Within r²SCAN, Sr2Pd2Cu (space group Immm) is found to have an E_form of -0.48 eV/atom.

Within PET-MAD-S 1.6 (machine-learned potential), In2AlAs2Sb (space group I-4m2) is found to have a minimum optical phonon frequency ω_min at the Γ point (imaginary modes negative) of 46.62 1/cm, a κ_l,avg (300 K) of 11.24 W/m-K, an in-plane (⊥ c) lattice thermal conductivity at 300 K of 12.94 W/m-K and an isotopically pure lattice thermal conductivity κ_pure at 300 K, averaged over x, y and z of 11.28 W/m-K.

Within r²SCAN+rVV10 with HSE06 band edges, Se-site F in BiInSe3 (space group R3m) (3a site (0, 0, 0.82), most favorable growth conditions for the defect) is found to have a formation energy at the VBM for charge state +1 of -0.10 eV, a formation energy at the VBM for charge state 0 of 1.12 eV and a formation energy at the VBM for charge state -1 of 2.44 eV.

YAuZn4 (space group Cmcm) was studied in r²SCAN, where its color coordinate L* equals 84, its colour parameter a* equals 2, its b* equals 5 and its C* (CIELAB color) equals 5.

A vacancy–H defect pair (V_O–H_i) in alpha-quartz SiO2 was studied in HSE, where its binding energy E_b (positive if bound) for (V_O-H_i)[+] from V_O[0] + H_i[+] equals 0.82 eV and its binding energy E_b (positive if bound) for (V_O-H_i)[-] from V_O[0] + H_i[-] equals 0.70 eV.

Within r²SCAN, MgVGe (space group P4/nmm) is found to have a real part of the dielectric constant at a wavelength of 633 nm of 6.6 and an ε″(633 nm) of 19.

ScHfB4 (space group Immm) was studied in r²SCAN, where its PDOS(E_F) of scandium 3d orbitals per eV per atom of Sc equals 0.36, its PDOS(E_F) of hafnium 5d orbitals per eV per atom of Hf equals 0.40 and its PDOS(E_F) of boron 2p orbitals per eV per atom of B equals 0.071.

demicheleite-(Cl) (BiSCl) (calculated at 300 K) was studied in r²SCAN+rVV10, where its percentage ratio of third-order to harmonic forces under classical thermal sampling equals 17, its percent of heat-carrying phonon scattering due to four-phonon processes equals 13 and its percentage contribution of tunneling to thermal conductivity equals 9.

Within r²SCAN+rVV10 shifted to the HSE06 gap, BaMgSnAs2 (space group Cmc21) is found to have a calculated blueshift of the absorption onset from the bandgap of 0.38 eV, an absorption threshold for vertical transitions at α = 10 μm⁻¹ of 2.34 eV, an α_dir(589 nm) of 7.6 per μm and an ideal solar conversion efficiency of a 0.5 micron thick PV cell without phonon-assisted absorption of 21.4 %.

TiV2Mn3 (space group P4/mmm) was studied in r²SCAN (remark: doubtful), where its E_form equals -0.22 eV/atom.

Within r²SCAN+rVV10, K2NaHgCl5 (space group Cmc21) is found to have a formation energy relative to the convex hull of 43 meV atom⁻¹, a cohesive energy per atom of 2.90 eV/atom, a ρ_calc of 3.30 g/cm³ and a formation energy per atom including spin-orbit coupling of -1.750 eV/atom.

Within PBEsol+SOC, ZrAgSn2 (space group P4/nmm) is found to have a resistivity at 300 K with current parallel to a of 26 micro-ohm cm and an electrical resistivity along the c axis at 300 K of 41 micro-ohm cm.

Within r²SCAN, CsBe2(HPO4)(PO4) (space group P-1) is found to have an elastic constant C11 of 103 GPa, an elastic constant C12 of 25.9 GPa, an elastic constant C13 of 23.9 GPa, an elastic constant C22 of 142 GPa, an elastic constant C23 of 39.7 GPa and an elastic constant C33 of 101 GPa.

Cs4KI5 (space group I4/mmm) was studied in r²SCAN+rVV10, where its in-plane (ab) hole effective mass equals 4.3 m_0 and its hole effective mass along c equals 3.6 m_0.

Within r²SCAN, Zr2IrAl (space group P21/m) is found to have a Zr 4d PDOS per atom integrated over occupied states of 3.0, a Zr 4d-band center vs. E_F (occupied states) of -2.33 eV, an Ir 5d PDOS per atom integrated over occupied states of 7.9, an Ir 5d-band center vs. E_F (occupied states) of -3.34 eV, an Al 3p PDOS per atom integrated over occupied states of 2.4 and an Al 3p-band center vs. E_F (occupied states) of -2.65 eV.

Hf2ZrNi4Ge4 (space group Immm) was studied in r²SCAN, where its optical absorption per unit volume of a small spherical particle in water between 400 and 700 nm equals 13 μm²/μm³ and its optical absorption per unit volume of a small spherical particle in water between 700 and 1350 nm equals 4.6 μm²/μm³.